Computed values

With MACE-MPA-0 (machine-learned potential), we obtain for ZnSnO2 [No. 107] a unit cell volume of 131.3 Å³, a number of formula units Z of 2 and a volume per atom of 16.41 Å³.